{"compound": "monoclinic Cu5Zn2Al2", "space_group": "C2/m, No. 12", "method": "DFT-r2SCAN", "remark": "metallic, and in good metals electrons carry most of the heat", "bulk over shear modulus": 3.33, "longitudinal sound speed [km/s]": 5.10, "transverse sound speed [km/s]": 2.36, "mean sound speed [km/s]": 2.66, "Debye temperature [K]": 341, "minimum lattice thermal conductivity [W/(m K)]": 1.0}
{"compound": "rhombohedral Y3Fe8Ni", "space_group": "R-3m, No. 166", "method": "DFT-r2SCAN", "remark": "metallic, and in good metals electrons carry most of the heat", "bulk over shear modulus": 1.96, "longitudinal sound speed [km/s]": 5.20, "transverse sound speed [km/s]": 2.87, "mean sound speed [km/s]": 3.19, "Debye temperature [K]": 381, "minimum lattice thermal conductivity [W/(m K)]": 0.97}
{"compound": "tetragonal La2Ni3AuSi4", "space_group": "P-4m2, No. 115", "method": "DFT-r2SCAN", "remark": "metallic, and in good metals electrons carry most of the heat", "bulk over shear modulus": 1.88, "longitudinal sound speed [km/s]": 5.43, "transverse sound speed [km/s]": 3.03, "mean sound speed [km/s]": 3.37, "Debye temperature [K]": 392, "minimum lattice thermal conductivity [W/(m K)]": 0.97}
{"compound": "orthorhombic La3HfAs4", "space_group": "Cmmm, No. 65", "method": "r²SCAN+rVV10", "remark": "metallic, and in good metals electrons carry most of the heat", "bulk over shear modulus": 1.64, "longitudinal sound speed [km/s]": 4.67, "transverse sound speed [km/s]": 2.71, "mean sound speed [km/s]": 3.00, "Debye temperature [K]": 300, "minimum lattice thermal conductivity [W/(m K)]": 0.63}